DFT results

| crystal | space group | theory | result |
|---|---|---|---|
| PH$_{5}$Cl$_{4}$ | C2/m, monoclinic | r²SCAN+D4 | unit cell volume (Z = 4) 728.0 Å³ |
| Rh$_{3}$Ti | Pmmn, orthorhombic | r²SCAN | conventional cell volume 112.7 Å³; number of atoms in the cell 8; volume per atom 14.09 Å³ |